Calculated properties

Task: estimate the r2SCAN+U, quasi-harmonic to first order, at constant pressure, with the electrons' part, if any result for fingerite (Cu11V6O26).
Answer: r2SCAN+U isobaric heat capacity at 300 K 813 J/(mol K)

Task: estimate the r²SCAN result for orthorhombic LaYGa2O6 (space group #26).
Answer: S_vib(50 K) 10 J/(mol K), S_vib(100 K) 46 J/(mol K), S_vib(200 K) 129 J/(mol K), S_vib(298 K) 201 J/(mol K), S_vib(600 K) 354 J/(mol K) and S_vib(1000 K) 477 J/(mol K)

Q: What does a learned potential, harmonic, on a structure that the potential relaxed and DFT didn't give for OsSi (space group Pm-3m)?
A: The first phononic band gap edge ratio from a machine-learned interatomic potential (upper/lower, 1 when there is no gap) is 1.11, the vibrational zero-point energy calculated with a machine learning force field is 44.3 meV atom⁻¹ and the S_vib (298 K, MLIP) is 51.0 J/(mol K).

Q: What does r²SCAN give for monoclinic Tl3Mn2VSe6 (space group #12)?
A: The ΔE_hull is 39 meV atom⁻¹, the cohesive energy is 3.43 eV/atom, the electronic DOS g(EF) is 0.37 per eV per atom, the bare Sommerfeld coefficient is 10.6 mJ/(mol K²), the density is 7.26 g/cm³ and the E_form (SOC) is -0.682 eV/atom.

Task: estimate the r2SCAN+rVV10 result for CaLa3Sb4 (space group Pm-3m).
Answer: ΔE_hull 74 meV atom⁻¹, cohesive energy 4.60 eV/atom, electronic DOS g(EF) 0.60 per eV per atom, bare Sommerfeld coefficient 11.28 mJ/(mol K²), density 5.71 g/cm³ and E_form (SOC) -1.350 eV/atom

Task: estimate the PBEsol+DMFT result for trigonal VMoSSe3 (space group #156).
Answer: γel 14.238 mJ/(mol K²)

Q: What does r²SCAN give for cubic TaRhIrCu (space group #216)?
A: The ΔE_hull is 26 meV atom⁻¹, the cohesive energy is 6.59 eV/atom, the electronic DOS g(EF) is 0.16 per eV per atom, the bare Sommerfeld coefficient is 1.48 mJ/(mol K²), the density is 15.62 g/cm³ and the E_form (SOC) is -0.492 eV/atom.

Q: What does r²SCAN give for Rh5GaAl2 (space group Pbam)?
A: The ΔE_hull is 25 meV atom⁻¹, the cohesive energy is 5.39 eV/atom, the electronic DOS g(EF) is 0.56 per eV per atom, the bare Sommerfeld coefficient is 10.56 mJ/(mol K²) and the density is 9.77 g/cm³.

Q: What does harmonic phonons (r2SCAN+U, with PBEsol+U's Born charges) give for rhombohedral AlVO3 (space group #161)?
A: The ratio of upper to lower edge of the lowest phonon band gap (r2SCAN+U, 1 if no gap) is 1, the phonon zero-point energy EZP from r2SCAN with a Hubbard U correction is 80.5 meV atom⁻¹, the S_vib (298 K, r2SCAN+U) is 65.5 J/(mol K) and the harmonic isochoric heat capacity at 298 K from r2SCAN with a Hubbard U correction is 87.0 J/(mol K).

Task: estimate the harmonic phonons in HSE06 (as a correction to r2SCAN's) result for rhombohedral Sc6WO12 (space group #148).
Answer: S_vib (298 K, HSE06) 323 J/(mol K), heat capacity at 298 K in the harmonic approximation (HSE06) 353 J/(mol K), high-to-low edge ratio of the lowest-lying vibrational band gap with the HSE06 hybrid functional (1 for a gapless spectrum) 1.11, HSE06 hybrid-functional frequency of the top Gamma-point mode excluding the LO shift 859 cm-1, minimum phonon frequency ω_min from the HSE06 hybrid functional (negative if imaginary, otherwise 0) 0 cm-1 and minimum Γ-point optical mode frequency with the HSE06 hybrid functional (imaginary modes negative) 135 cm-1
Experiment gives Sc6WO12 (R-3) a standard entropy of 351 J/(mol K).

Q: What does r²SCAN give for hexagonal SrAuP (space group #187)?
A: The ΔE_hull is 7 meV atom⁻¹, the cohesive energy is 3.91 eV/atom, the electronic DOS g(EF) is 0.12 per eV per atom, the bare Sommerfeld coefficient is 0.81 mJ/(mol K²), the density is 7.55 g/cm³ and the E_form (SOC) is -1.056 eV/atom.

Q: What does r²SCAN give for orthorhombic Mn5Co (space group #65)?
A: The ΔE_hull is 52 meV atom⁻¹, the cohesive energy is 3.54 eV/atom, the electronic DOS g(EF) is 0.66 per eV per atom, the bare Sommerfeld coefficient is 9.36 mJ/(mol K²) and the density is 6.80 g/cm³.